Calculated properties

Nb3Ni6Al2 [Im-3m] by r2SCAN meta-GGA -> reflectance (450 nm) 61 %, reflectance (550 nm) 63 %, reflectance (633 nm) 63 %, reflectance (650 nm) 62 %
orthorhombic ZrPd5 intermetallic [#65] by r2SCAN meta-GGA -> reflectance (450 nm) 60 %, reflectance (550 nm) 59 %, reflectance (633 nm) 54 %, reflectance (650 nm) 54 %
trigonal V4CAs2N [#164] by r2SCAN meta-GGA -> reflectance (450 nm) 47 %, reflectance (550 nm) 54 %, reflectance (633 nm) 56 %, reflectance (650 nm) 56 %
cubic YRuGa3 intermetallic [#221] by r2SCAN meta-GGA -> reflectance (450 nm) 50 %, reflectance (550 nm) 55 %, reflectance (633 nm) 55 %, reflectance (650 nm) 56 %
RuRhGaSn [F-43m] by r2SCAN meta-GGA -> reflectance (450 nm) 40 %, reflectance (550 nm) 56 %, reflectance (633 nm) 50 %, reflectance (650 nm) 49 %
orthorhombic Sc5SbS4 [#71] by r2SCAN meta-GGA -> reflectance (450 nm) 23 %, reflectance (550 nm) 28 %, reflectance (633 nm) 36 %, reflectance (650 nm) 41 %
tetragonal Ti3ReRh2 intermetallic [#123] by r2SCAN meta-GGA -> reflectance (450 nm) 53 %, reflectance (550 nm) 57 %, reflectance (633 nm) 55 %, reflectance (650 nm) 55 %
tetragonal Y2Cu3AuGa4 intermetallic [#115] by r2SCAN meta-GGA -> reflectance (450 nm) 47 %, reflectance (550 nm) 51 %, reflectance (633 nm) 66 %, reflectance (650 nm) 68 %
Sc6IrAs2 [P-62m] by r2SCAN meta-GGA -> reflectance (450 nm) 32 %, reflectance (550 nm) 38 %, reflectance (633 nm) 49 %, reflectance (650 nm) 50 %
orthorhombic Sr2MgPt2 intermetallic [#71] by r2SCAN meta-GGA -> reflectance (450 nm) 38 %, reflectance (550 nm) 42 %, reflectance (633 nm) 51 %, reflectance (650 nm) 52 %
tetragonal MgZrPt2Bi2 intermetallic [#122] by r2SCAN meta-GGA -> reflectance (450 nm) 47 %, reflectance (550 nm) 48 %, reflectance (633 nm) 49 %, reflectance (650 nm) 48 %
orthorhombic EuZrS3 (europium zirconium sulfide) [#62] by r2SCAN meta-GGA -> reflectance (450 nm) 32 %, reflectance (550 nm) 25 %, reflectance (633 nm) 23 %, reflectance (650 nm) 23 %
Lu2Rh2O7 [Fd-3m] by r2SCAN meta-GGA -> reflectance (450 nm) 25 %, reflectance (550 nm) 20 %, reflectance (633 nm) 18 %, reflectance (650 nm) 17 %
tetragonal BaCa2Zn3 intermetallic [#123] by r2SCAN meta-GGA -> reflectance (450 nm) 56 %, reflectance (550 nm) 56 %, reflectance (633 nm) 66 %, reflectance (650 nm) 65 %
La5PdGa4 [P4/mmm] by r2SCAN meta-GGA -> reflectance (450 nm) 62 %, reflectance (550 nm) 59 %, reflectance (633 nm) 60 %, reflectance (650 nm) 61 %
Ti2AlC MAX phase [P63/mmc] by r2SCAN meta-GGA -> reflectance (450 nm) 48 %, reflectance (550 nm) 44 %, reflectance (633 nm) 43 %, reflectance (650 nm) 44 %
Hf2Zn2C [R-3m] by r2SCAN meta-GGA -> reflectance (450 nm) 58 %, reflectance (550 nm) 64 %, reflectance (633 nm) 68 %, reflectance (650 nm) 68 %
tetragonal La2Pd3Ga4Al intermetallic [#115] by r2SCAN meta-GGA -> reflectance (450 nm) 48 %, reflectance (550 nm) 55 %, reflectance (633 nm) 59 %, reflectance (650 nm) 60 %
monoclinic Sr3Mg2Bi4 intermetallic [#12] by r2SCAN+rVV10 -> reflectance (450 nm) 44 %, reflectance (550 nm) 37 %, reflectance (633 nm) 36 %, reflectance (650 nm) 36 %
BaIrZn3 [Imma] by r2SCAN meta-GGA -> reflectance (450 nm) 35 %, reflectance (550 nm) 38 %, reflectance (633 nm) 36 %, reflectance (650 nm) 35 %
cubic V [#223] by r2SCAN meta-GGA -> reflectance (450 nm) 53 %, reflectance (550 nm) 61 %, reflectance (633 nm) 61 %, reflectance (650 nm) 61 %
hexagonal BaPd6Sb4 (barium palladium antimonide) [#187] by r2SCAN meta-GGA -> reflectance (450 nm) 39 %, reflectance (550 nm) 45 %, reflectance (633 nm) 55 %, reflectance (650 nm) 57 %
orthorhombic Mg5Pd6Al intermetallic [#71] by r2SCAN meta-GGA -> reflectance (450 nm) 47 %, reflectance (550 nm) 61 %, reflectance (633 nm) 71 %, reflectance (650 nm) 74 %
tetragonal YZrRhIr intermetallic [#99] by r2SCAN meta-GGA -> reflectance (450 nm) 39 %, reflectance (550 nm) 45 %, reflectance (633 nm) 49 %, reflectance (650 nm) 50 %
tetragonal VPdAl2 intermetallic [#123] by r2SCAN meta-GGA -> reflectance (450 nm) 54 %, reflectance (550 nm) 56 %, reflectance (633 nm) 56 %, reflectance (650 nm) 56 %
Sc6IrAu5 [Cmmm] by r2SCAN meta-GGA -> reflectance (450 nm) 26 %, reflectance (550 nm) 35 %, reflectance (633 nm) 52 %, reflectance (650 nm) 54 %
tetragonal BaFe2P2 (barium iron phosphide) [#139] by r2SCAN meta-GGA -> reflectance (450 nm) 43 %, reflectance (550 nm) 48 %, reflectance (633 nm) 46 %, reflectance (650 nm) 46 %
Sc2Ir5Sn [Pbam] by r2SCAN meta-GGA -> reflectance (450 nm) 59 %, reflectance (550 nm) 56 %, reflectance (633 nm) 53 %, reflectance (650 nm) 52 %
rhombohedral AgGa6Al12 intermetallic [#148] by r2SCAN meta-GGA -> reflectance (450 nm) 87 %, reflectance (550 nm) 88 %, reflectance (633 nm) 88 %, reflectance (650 nm) 88 %
tetragonal Ca2MgRh4Ge3 (calcium magnesium rhodium germanide) [#115] by r2SCAN meta-GGA -> reflectance (450 nm) 54 %, reflectance (550 nm) 57 %, reflectance (633 nm) 58 %, reflectance (650 nm) 59 %
monoclinic La4GaSe2S [#10] by r2SCAN+rVV10 -> reflectance (450 nm) 25 %, reflectance (550 nm) 28 %, reflectance (633 nm) 37 %, reflectance (650 nm) 39 %
hexagonal Sc5Ru3 intermetallic [#193] by r2SCAN meta-GGA -> reflectance (450 nm) 59 %, reflectance (550 nm) 57 %, reflectance (633 nm) 58 %, reflectance (650 nm) 58 %